rock-salt BaTe [Fm-3m] by DFT (PBEsol) -> conventional cell volume 336.2 Å³, number of atoms in the cell 8
monoclinic Sb2OSe2 [C2/m, #12] by HSE06+D3 -> unit cell volume (Z = 4) 441.6 Å³, volume per atom 22.08 Å³
monoclinic HoBiBr6 [C2, #5] by r2SCAN+rVV10 -> volume of the unit cell (16 atoms) 553.0 Å³, volume per atom 34.56 Å³
monoclinic Ti6MoWGe4 [C2/m, #12] by DFT (PBEsol) -> unit cell volume 363.3 Å³, number of atoms in the cell 24